Simulation summary

Within r²SCAN, CsCl-type BaTe is found to have a volume of the conventional unit cell (2 atoms) of 76.33 Å³ and a volume per atom of 38.16 Å³.
Within r²SCAN, half-Heusler CoZrSb is found to have a volume of the conventional unit cell of 223.2 Å³, a number of formula units Z of 4 and a volume per atom of 18.60 Å³.
SrRh2P2 in I4/mmm was studied in r²SCAN, where its volume of the conventional unit cell (Z = 2) equals 184.5 Å³.
monoclinic TiNi2Li2O5 in C2 was studied in r²SCAN+U, where its volume of the conventional unit cell (Z = 6) equals 530.4 Å³.
Within r²SCAN, triclinic PbBaF6 in P-1 is found to have a volume of the conventional unit cell of 488.3 Å³ and a number of formula units Z of 4.
monoclinic Ni2GeSi in P2_1/m was studied in PET-OMAD-S (machine-learned potential), where its volume of the conventional unit cell (8 atoms) equals 99.78 Å³ and its volume per atom equals 12.47 Å³.
Ag2CdPbO4 in I-42m was studied in GGA-PBEsol, where its volume of the conventional unit cell (Z = 2) equals 266.8 Å³.
monoclinic Al4GaAs2N3 in C2 was studied in GGA-PBEsol, where its volume of the conventional unit cell (20 atoms) equals 288.6 Å³.